DFT-r2SCAN predicts that trigonal KZnInF6 (space group No. 163) has a convex hull distance ΔE_hull of 24 meV/atom, a crystal binding energy relative to isolated atoms of 3.92 eV/atom and a ρ of 3.75 g/cm3.

DFT-r2SCAN predicts that Sr2CuO2F2 (space group I4/mmm) has a convex hull distance ΔE_hull of 52 meV/atom, a crystal binding energy relative to isolated atoms of 5.01 eV/atom and a ρ of 5.19 g/cm3.

r²SCAN+rVV10 gives orthorhombic C6H4Cl2CoN2 (space group No. 62) a convex hull distance ΔE_hull of 253 meV/atom, a crystal binding energy relative to isolated atoms of 4.99 eV/atom and a ρ of 1.93 g/cm3.

r²SCAN+U gives SrCrF5 (space group P21/c) a convex hull distance ΔE_hull of 26 meV/atom and a ρ of 3.62 g/cm3.

r²SCAN+U predicts that monoclinic MnSO3 (space group No. 14) has a convex hull distance ΔE_hull of 93 meV/atom and a ρ of 3.31 g/cm3. In the lab, MnSO3 (phase not stated) shows a density of 4 g/cm³ (298 K).

DFT-r2SCAN gives orthorhombic Ag2TiSnS4 (space group No. 31) a convex hull distance ΔE_hull of 68 meV/atom, a crystal binding energy relative to isolated atoms of 3.87 eV/atom, a ρ of 4.43 g/cm3 and a ΔH_f (incl. SOC) of -0.675 eV/atom.

DFT-r2SCAN predicts that Fr3Mg2H7 (space group I4/mmm) has a convex hull distance ΔE_hull of 52 meV/atom, a ρ of 5.36 g/cm3 and a ΔH_f (incl. SOC) of -0.251 eV/atom.

r²SCAN+rVV10 gives monoclinic ordered Sn0.25Ge0.75S (space group No. 6) a convex hull distance ΔE_hull of 27 meV/atom, a crystal binding energy relative to isolated atoms of 3.83 eV/atom, a ρ of 4.40 g/cm3 and a ΔH_f (incl. SOC) of -0.327 eV/atom.

DFT-r2SCAN predicts that orthorhombic GaBO3 (space group No. 62) has a convex hull distance ΔE_hull of 54 meV/atom, a crystal binding energy relative to isolated atoms of 5.80 eV/atom and a ρ of 4.83 g/cm3.

r²SCAN+rVV10 predicts that PON3H6 (space group P21/c) has a convex hull distance ΔE_hull of 3 meV/atom, a crystal binding energy relative to isolated atoms of 3.85 eV/atom and a ρ of 1.69 g/cm3.

r²SCAN+rVV10 gives monoclinic C2H10N2OS3W (space group No. 14) a convex hull distance ΔE_hull of 56 meV/atom, a crystal binding energy relative to isolated atoms of 4.10 eV/atom, a ρ of 2.76 g/cm3 and a ΔH_f (incl. SOC) of -0.472 eV/atom.

r²SCAN+rVV10 predicts that orthorhombic Na3BaCa2BiSb2 (space group No. 38) has a convex hull distance ΔE_hull of 13 meV/atom, a crystal binding energy relative to isolated atoms of 2.97 eV/atom, a ρ of 4.40 g/cm3 and a ΔH_f (incl. SOC) of -0.943 eV/atom.

r²SCAN+U gives orthorhombic Sr3Y2BiCu3FeO12 (space group No. 38) a convex hull distance ΔE_hull of 45 meV/atom, a ρ of 6.32 g/cm3 and a ΔH_f (incl. SOC) of -2.305 eV/atom.

r²SCAN+U predicts that rhombohedral Tl2InUI6 (space group No. 146) has a convex hull distance ΔE_hull of 40 meV/atom and a ρ of 5.22 g/cm3.

r²SCAN+rVV10 gives K2PaNp2S6 (space group C2/m) a convex hull distance ΔE_hull of 34 meV/atom, a crystal binding energy relative to isolated atoms of 5.28 eV/atom, a ρ of 5.05 g/cm3 and a ΔH_f (incl. SOC) of -1.887 eV/atom.

DFT-r2SCAN gives orthorhombic Mg2HF3 (space group No. 38) a convex hull distance ΔE_hull of 14 meV/atom, a crystal binding energy relative to isolated atoms of 4.33 eV/atom and a ρ of 2.76 g/cm3.